According to DD-RSH-CAM, CdZn5Se2Te4 (space group P3m1) has a calculated smallest direct gap of 1.966 eV.

At the DFT (r2SCAN) level, Na3LaNd2Te6 (space group C2/m) shows a band edge's slope at 300 K (valence edge at a fixed lattice) of 0.21 meV/K, a band edge's zero point shift (valence edge at a fixed lattice) of 40 meV and a band edge's shift at 300 K (valence edge at a fixed lattice) of 86 meV.

According to DFT (r2SCAN), the Ga1 Li2 Mn2 Te5 (0 2 1) surface (space group P1) has a surface energy of 0.3 J/m².

According to r²SCAN+rVV10, IrNb9Se20 (space group P-1) has a bulk modulus of 42 GPa.

According to DFT (r2SCAN), Ca2 In3 Mg1 Pt2 (space group Cm) has a states at the Fermi level per eV per atom of its element (Ca 3d) of 0.33, a states at the Fermi level per eV per atom of its element (Pt 5d) of 0.19, a states at the Fermi level per eV per atom of its element (In 5s) of 0.057 and a states at the Fermi level per eV per atom of its element (In 5p) of 0.58.

At the DFT (r2SCAN) level, Cr1 Li1 S4 Sn1 (space group Imma) shows a sizes of spin moments (with spin-orbit coupling, Cr) of 2.75 μB.

At the DFT (LDA) level, the In1 Pt4 (1 0 0) surface (space group I4/m) (12.5 Å thick film) shows a work function of 5.4 eV.

According to r²SCAN+U, Cr1 F8 In2 Sr1 (space group P-1) has a hole mass (at 8° from b) of 14 m_e and a hole mass (at 10° from the normal to the bc plane) of 20 m_e.

According to hybrid DFT (HSE06), O7 Pa2 Rb2 Sr1 (space group I4/mmm) has a calculated least direct gap of 5.15 eV, a calculated band gap with spin-orbit coupling of 4.66 eV and a calculated least direct gap with spin-orbit coupling of 4.69 eV.

According to r²SCAN+rVV10, Ta2O5-TiO2-PbO glass (molar ratio 29.9:40.3:29.9) (remark: a learned potential made the glass; this method failed its lab check; its conductivities tend to be low) has a Allen-Feldman thermal conductivity at 300 K of 0.624 W/(m K) and a thermal diffusivity at 300 K of 0.287 mm²/s.

At the DFT (PBEsol) level, S1 Se1 Sn2 (space group Pm) shows a median energy of the optical transitions of 2.186 eV.

At the r²SCAN with HSE06 band edges level, Cl replacing O in O3 W1 (space group P-42_1m) (reduced coordinates (0.24, 0.74, 0.51), position 4e) (remark: further charges may be stable; The perfect crystal gains by a distortion that a defect or a carrier set off in another calculation, so it is probably unstable at 0 K, and these numbers are for the undistorted form) shows a transition level below conduction band (+1/0) of 0.01 eV.

At the DFT (r2SCAN) level, Fe1 I1 O3 Sr2 (space group P4/nmm) shows a Neel temperature of 328 K, a mean field temperature of 737 K, a Curie Weiss temperature of -694 K, a magnon bandwidth of 82 meV and a fastest magnon speed of 35 km/s.

At the r²SCAN+rVV10 level, Fe replacing Co in Ba2 Co1 O6 Re1 (space group Fm-3m) (substituted fraction x = 1/4) (remark: not the ground state; doubtful) shows a substitution energy of -0.7 eV.

According to DFT (PBEsol), Ni3In (space group Pm-3m) has a plasma energy (carriers by spin, majority) of 3.1 eV, a states at Fermi level (carriers by spin, majority) of 0.16 per eV per atom, an electron phonon coupling lambda (carriers by spin, majority) of 0.11, a transport electron phonon coupling (carriers by spin, majority) of 0.13, a plasma energy (carriers by spin, minority) of 3.0 eV and a states at Fermi level (carriers by spin, minority) of 0.98 per eV per atom.

According to DFT (PBEsol), Co9 Ti1 V1 W1 (space group R3m) (biaxial ε_∥ = -1.2%, (11-20) plane) has a calculated band gap of 0.0 eV.

According to r²SCAN+rVV10, Se72Sb28 glass (remark: a learned potential made the glass) has a harmonic heat capacity (500 K) of 0.270 J/(g K) and a harmonic heat capacity (600 K) of 0.272 J/(g K).

According to r²SCAN+U, Cu3 Fe4 Nd1 O12 (space group Im-3) has a mean on site force constant (Nd) of 170 N/m, a mean on site force constant (Cu) of 356 N/m, a mean on site force constant (Fe) of 232 N/m and a mean on site force constant (O) of 202 N/m.

At the hybrid DFT (HSE06) level, C3 Ta2 Ti1 V1 (space group R3m) (remark: doubtful: the average over energy may be far from the value at the Fermi level itself, and can even change the other way) shows a density of states within about 0.4 eV of the Fermi level of 0.414 states/eV per atom.

At the r²SCAN+rVV10 level, KTbO2 (space group P63/mmc) (remark: 4f levels left out) shows a calculated band gap of 4.5 eV.

At the hybrid DFT (HSE06) level, As1 Cu3 S4 (space group P-43m) (biaxial ε_∥ = +1.6%, (001) plane) (remark: without LO-TO splitting) shows a highest zone-center phonon of 350 cm⁻¹.

According to DFT (r2SCAN), As4 Hf2 Pd4 Zr1 (space group Pm) has a resistivity times mean free path along worst axis of 299 ×10⁻¹⁶ Ω m².

At the DFT (r2SCAN) level, Dy1 In1 Pt2 (space group P6_3/mmc) (remark: metallic, and in good metals electrons carry most of the heat) shows a bulk over shear modulus of 3.37, a longitudinal sound speed of 3.72 km/s, a transverse sound speed of 1.72 km/s, a mean sound speed of 1.93 km/s, a Debye temperature of 212 K and a minimum lattice thermal conductivity of 0.54 W/(m K).

According to r²SCAN+rVV10, Be1 Cu2 Si1 Te4 (space group I-42m) has a gap slope with pressure of 22.2 meV/GPa, a calculated gap slope with log volume of -1.38 eV, a calculated least direct gap slope with log volume of -1.89 eV and a hydrostatic bulk modulus of 62.1 GPa.